MnAgK2Cl6 [#12] was studied in r2SCAN+U+rVV10, where its unit-cell volume equals 492.0 Å³, its number of formula units Z equals 2 and its volume per atom equals 24.60 Å³.

Within MN15, ZrOSe [#129] is found to have a unit-cell volume of 87.87 Å³ and a number of atoms in the cell of 6.

Within r2SCAN, Mg2Sr3BaP4 [#8] is found to have a unit-cell volume of 558.0 Å³ and a number of formula units Z of 2.

Within PET-MAD-S 1.6 (machine-learned potential), GaRhSr [#129] is found to have a unit-cell volume of 144.2 Å³ and a number of atoms in the cell of 6.

SnPd4 [#65] was studied in vdW-DF, where its unit-cell volume equals 190.9 Å³ and its number of atoms in the cell equals 10.

Within r2SCAN, MgNa2C4 [#12] is found to have a unit-cell volume of 532.8 Å³ and a number of formula units Z of 4.

Ir5In3S12 [#15] was studied in r2SCAN+rVV10, where its unit-cell volume equals 1610 Å³ and its number of atoms in the cell equals 80.

TiGeSi [Cmcm] was studied in r2SCAN, where its unit-cell volume (Z = 4) equals 182.2 Å³ and its volume per atom equals 15.18 Å³.

Within r2SCAN, PdLa2Ca [#62] is found to have a unit-cell volume of 521.3 Å³, a number of atoms in the cell of 16 and a volume per atom of 32.58 Å³.

PtNi5Fe4 [#38] was studied in EAM (force field), where its unit-cell volume (20 atoms) equals 227.3 Å³.

BiMg3As2P [#164] was studied in r2SCAN+rVV10, where its unit-cell volume equals 1594 Å³ and its number of atoms in the cell equals 70.

Within r2SCAN, Sn3Co2Mn [#65] is found to have a unit-cell volume (12 atoms) of 212.8 Å³.

SnZrSe4 [#44] was studied in r2SCAN+rVV10, where its unit-cell volume (Z = 2) equals 318.8 Å³.

Within r2SCAN, Os2Ho5Te2 [#64] is found to have a unit-cell volume of 926.6 Å³ and a number of formula units Z of 4.

Within r2SCAN, Er3Zn4Si4 [Immm] is found to have a unit-cell volume (Z = 2) of 392.0 Å³ and a volume per atom of 17.82 Å³.

WVB4 [#71] was studied in PBEsol, where its unit-cell volume equals 98.42 Å³ and its number of formula units Z equals 2.

Within PBEsol, HfTiWSn [P4mm] is found to have a unit-cell volume (Z = 1) of 72.47 Å³ and a volume per atom of 18.12 Å³.

Within MACE-MPA-0 (machine-learned potential), AlScMgO4 [#160] is found to have a unit-cell volume (hexagonal axes) of 232.6 Å³ and a number of formula units Z of 3.

Within r2SCAN, marcasite-type RuN2 is found to have a unit-cell volume (Z = 2) of 53.86 Å³.

La3Co2Ge4 [C2/m] was studied in r2SCAN, where its unit-cell volume (18 atoms) equals 388.1 Å³ and its volume per atom equals 21.56 Å³.

GePb2C2Sn [#119] was studied in HSE06, where its unit-cell volume equals 262.4 Å³ and its number of formula units Z equals 2.

Within PBEsol, TiZrRuN3 [#156] is found to have a unit-cell volume of 60.76 Å³, a number of atoms in the cell of 6 and a volume per atom of 10.13 Å³.

ZnCu5Au4 [#12] was studied in PET-OMAD-S (machine-learned potential), where its unit-cell volume (Z = 2) equals 277.5 Å³.

Within r2SCAN, hexagonal MnCoGe [P63/mmc] is found to have a unit-cell volume (6 atoms) of 76.32 Å³ and a volume per atom of 12.72 Å³.

AlCl3 [R-3c] was studied in PBE, where its unit-cell volume (hexagonal axes) equals 508.7 Å³ and its number of formula units Z equals 6.

InS [I4/mcm] was studied in PET-MAD-S 1.6 (machine-learned potential), where its unit-cell volume equals 409.2 Å³ and its number of atoms in the cell equals 16.

Within r2SCAN+U, ZnMnRuO6 [P42nm] is found to have a unit-cell volume of 181.8 Å³ and a number of atoms in the cell of 18.

Within r2SCAN, MnTa4 [#2] is found to have a unit-cell volume of 82.74 Å³ and a number of atoms in the cell of 5.

Within LDA, In5CuY [#123] is found to have a unit-cell volume (7 atoms) of 152.8 Å³.

TiPd6Au5 [Cmmm] was studied in r2SCAN, where its unit-cell volume equals 382.1 Å³ and its number of atoms in the cell equals 24.

Within PET-OMat-S (machine-learned potential), LaCu [Pnma] (remark: doubtful: it relaxed to a cell whose proportions differ from the given one's by over 8%) is found to have a unit-cell volume of 198.7 Å³ and a number of atoms in the cell of 8.

Within r2SCAN, Ta2CdRa3O9 [#164] is found to have a unit-cell volume (15 atoms) of 225.4 Å³.